DFT results

According to r2SCAN with HSE06 band edges, Li_Sr in α-SrCN2 (remark: further charges may be stable) has a zero-phonon line (ZPL) for electron capture at q = 0 of 3.48 eV, a relaxation energy E_rel (electron capture, initial charge 0) of 0.87 eV, a ⟨ħω⟩ (e⁻ capture, initial q = 0) of 55 meV, a Huang–Rhys factor S (lower bound, electron capture, q = 0) of 15.8, a configuration-coordinate crossing-point barrier for electron capture by the 0 charge state of 1.96 eV and a PL band maximum ħω_max for radiative capture of a CBM electron in charge state 0 of 2.61 eV. According to r2SCAN with HSE06 band edges, N_O in Zn3O9S2 (space group P21/m) (site 2e at 0.13 0.25 0.01) has a zero-phonon line (ZPL) for electron capture at q = 0 of 3.67 eV, a relaxation energy E_rel (electron capture, initial charge 0) of 1.09 eV, a ⟨ħω⟩ (e⁻ capture, initial q = 0) of 65 meV, a Huang–Rhys factor S (lower bound, electron capture, q = 0) of 16.8 and a PL band maximum ħω_max for radiative capture of a CBM electron in charge state 0 of 2.58 eV. At the r2SCAN+rVV10 with HSE06 band edges level, N_S in LaKS2 (space group R-3m) shows a zero-phonon line (ZPL) for electron capture at q = 0 of 2.22 eV, a relaxation energy E_rel (electron capture, initial charge 0) of 0.63 eV, a ⟨ħω⟩ (e⁻ capture, initial q = 0) of 27 meV, a Huang–Rhys factor S (lower bound, electron capture, q = 0) of 23.6, a configuration-coordinate crossing-point barrier for electron capture by the 0 charge state of 1.00 eV and a PL band maximum ħω_max for radiative capture of a CBM electron in charge state 0 of 1.59 eV. According to r2SCAN with HSE06 band edges, H_i in zircon-type VScO4 (remark: further charges may be stable) has a ZPL for capture of a valence-band hole (initial charge state 0) of 3.15 eV, a lattice relaxation energy for hole capture by the 0 charge state of 0.95 eV, an avg. phonon energy (h⁺ capture at q = 0) of 82 meV, a lower limit on the Huang–Rhys factor for hole capture by a center of charge 0 of 11.6, a classical barrier for nonradiative hole capture in charge state 0 of 1.27 eV and an emission maximum assuming radiative hole capture by a center of charge 0 of 2.20 eV.